BaLu2Hf (P-6m2) by PET-MAD-S 1.6 (machine-learned potential) → volume of the unit cell 121.3 Å³, number of formula units Z 1
C10H6S2 (P-1) by PET-OMat-S+D3(BJ) (machine-learned potential) → unit cell volume (Z = 2) 409.2 Å³, volume per atom 11.37 Å³
GaSc2Al3N6 (P3m1) by r2SCAN → unit cell volume (Z = 1) 114.1 Å³
Cu2CdSiSTe2Se (Cm) by HSE06 → unit cell volume 392.3 Å³, number of formula units Z 2, volume per atom 24.52 Å³
Cr3InN (Pm-3m) by PBE → cell volume V 60.29 Å³, number of formula units Z 1, volume per atom 12.06 Å³
yttrium nickel borocarbide (I4/mmm) by PBEsol → cell volume V (Z = 2) 126.6 Å³
IrPd6Pt9P2 (C2/m) by r2SCAN → volume of the conventional unit cell (Z = 2) 536.4 Å³, volume per atom 14.90 Å³
Mn3Fe3Zr2N2 (P-4m2) by PBE → unit cell volume (Z = 1) 113.8 Å³
Mg2RhAg2 (Cmmm) by r2SCAN → unit cell volume 171.5 Å³, number of formula units Z 2
InGa5N2As4 (Pm) by PET-OMAD-S (machine-learned potential) → cell volume 230.0 Å³, number of atoms in the cell 12
Au7Ag2In2 (Immm) by MACE-MPA-0 (machine-learned potential) → unit cell volume (22 atoms) 432.5 Å³, volume per atom 19.66 Å³
La3Lu4Th4 (I4/mmm) by r2SCAN → volume of the unit cell (Z = 2) 709.3 Å³
AgPtAu6 (I4/mmm) by PET-OMat-S (machine-learned potential) → unit-cell volume (Z = 2) 281.1 Å³
calcium telluride (F-43m) by r2SCAN+rVV10 → unit cell volume 349.6 Å³, number of atoms in the cell 8, volume per atom 43.70 Å³
InAl4PSb4 (R3m) by MACE-MPA-0 (machine-learned potential) → cell volume V (hexagonal axes) 866.7 Å³, number of formula units Z 3, volume per atom 28.89 Å³
WTiO4 (Cmmm) by r2SCAN → volume of the conventional unit cell (Z = 2) 129.5 Å³, volume per atom 10.79 Å³
Ba3Sc2UO9 (P-3m1) by r2SCAN → volume of the unit cell (15 atoms) 224.2 Å³, volume per atom 14.95 Å³
CoPd3 (I4/mmm) by PBEsol → unit cell volume (8 atoms) 109.7 Å³
barium tetrafluorostannate (P4/nmm) by PET-MAD-S 1.6+D3(BJ) (machine-learned potential) → cell volume (12 atoms) 201.5 Å³
Mg2HgZnSeTe3 (P1) by PBEsol → unit cell volume 488.8 Å³, number of formula units Z 2
La2TaN3S (P4/nmm) by PBE → unit cell volume 234.8 Å³, number of formula units Z 2, volume per atom 16.77 Å³
platinum digermanide (Pnnm) by LDA → cell volume 103.6 Å³, number of atoms in the cell 6, volume per atom 17.26 Å³
V5In (Cmmm) by PBEsol → unit cell volume 169.8 Å³, number of formula units Z 2
TbNi2Al3 (P6/mmm) by PBE → cell volume 287.3 Å³, number of formula units Z 3
KLaTe2 (R-3m) by MACE-MPA-0+D3(BJ) (machine-learned potential) → volume of the unit cell (hexagonal axes, Z = 3) 455.2 Å³
BiSbTe3 (Immm) by PBE → unit-cell volume (Z = 4) 664.9 Å³
ZnIn14Ga (Cmmm) by r2SCAN → cell volume (32 atoms) 801.9 Å³
Ti13Bi3 (Amm2) by r2SCAN → volume of the unit cell (32 atoms) 604.8 Å³, volume per atom 18.90 Å³
Ga7P6Sb (R3m) by GFN1-xTB (tight binding) → volume of the conventional unit cell (hexagonal axes) 980.7 Å³, number of atoms in the cell 42
ZrTi2Ge (P42/n) by r2SCAN+rVV10 → volume of the conventional unit cell (Z = 8) 587.8 Å³, volume per atom 18.37 Å³
cubic rubidium tantalate by vdW-DF3-opt1 → volume of the conventional unit cell 65.58 Å³, number of atoms in the cell 5
GeSi3O8 (C2/m) by LDA → cell volume 194.2 Å³, number of atoms in the cell 24